DFT results

Rh2Ge contact on Ga2AsP(110) by r2SCAN → specific interface energy γi 0.66 J/m²
MoRh3 contact on AlN(0001) by r2SCAN → specific interface energy γi 2.45 J/m²
Pd2Si contact on InAs(001) by r2SCAN → specific interface energy γi 0.781 J/m²
HfW2 on AlGaN2(000-1) by r2SCAN → specific interface energy γi 0.56 J/m²
YCu5 contact on GaSb(001) by r2SCAN → specific interface energy γi 0.02 J/m²
Eu contact on Ge(110) by r2SCAN → specific interface energy γi -2.02 J/m²
LaRu2 contact on AlGaN2(000-1) by r2SCAN → specific interface energy γi 0.17 J/m²
TiCr2 contact on InP(001) by r2SCAN → specific interface energy γi 0.04 J/m²